Calculated properties

At the r²SCAN+rVV10 level, cubic ZrO2(111) deposited on ZnO(10-10) shows an interface separation energy of 1.33 J/m^2, a d_min (film–substrate) of 1.96 angstrom and a potential step due to the interface dipole of 0.41 eV. At the r²SCAN+rVV10 with HSE06 band edges level, the LaOF(001)/FeAs2(101) heterointerface shows a valence band offset of the film with respect to the substrate of -2.26 eV and a conduction band offset of the film with respect to the substrate of 2.81 eV.